DFT results

formula; space group; system; functional; result
umbite-type K2TiSi3O9·H2O; -; -; r2SCAN; "electron m* (∥ c) 6.0 m_0; electron effective mass along b 41 m_0"
TlAlF4; C2/c; -; GW (G₀W₀@r2SCAN); "computed lowest direct bandgap 7.60 eV; quasi-particle pole strength at the valence band top 0.82; Z(CBM) 0.86; computed Eg (with SOC) 7.33 eV; computed smallest direct gap including spin–orbit coupling (SOC) 7.34 eV"
KBaGaTe3; Cmcm; -; r2SCAN+rVV10; "E_hull 75 meV atom⁻¹; atomisation energy per atom 3.47 eV atom⁻¹; density ρ 4.56 g/cc; SOC-corrected formation energy -1.184 eV atom⁻¹"
Co2V2O5(SeO3)2; P2_1/m; -; r2SCAN+U shifted to the HSE06 gap; "E_onset (direct absorption, α = 1/μm) 3.09 eV; computed absorption onset relative to the band gap 0.27 eV; E_onset (direct absorption, α = 10/μm) 3.79 eV; direct-transition absorption coefficient α(589 nm) 0.00 per μm; η_max of an ideal 0.5 μm thick solar cell (direct transitions only) 4.2 %"
PdSiSe3; C2/m; +2% uniaxial strain along [100]; HLE17; computed minimum direct energy gap 1.423 eV
YZrSi; P4/nmm; -; r2SCAN; "reflectance at a wavelength of 450 nm 48 %; reflectance at a wavelength of 550 nm 50 %; reflectance at a wavelength of 633 nm 46 %; reflectance at a wavelength of 650 nm 45 %"
KAgO; I4/mmm; N(O), in the growth environment that most promotes this defect; r2SCAN with HSE06 band edges; "defect formation energy ΔHD,q (q = +3, EF = EV) 4.23 eV; defect formation energy ΔHD,q (q = +2, EF = EV) 3.56 eV; defect formation energy ΔHD,q (q = +1, EF = EV) 4.16 eV; defect formation energy ΔHD,q (q = 0, EF = EV) 3.40 eV; defect formation energy ΔHD,q (q = -1, EF = EV) 5.82 eV"
Ba2Ag4SnBi3; P-4m2; -; r2SCAN+rVV10; "L* (CIELAB colour) 71; color coordinate a* -2; b* coordinate in CIELAB colour space -3; CIELAB chroma C* 3"